## TiAl3 on 4H-SiC(000-1)
DFT-r2SCAN results
interface energy: 1.57 J/m²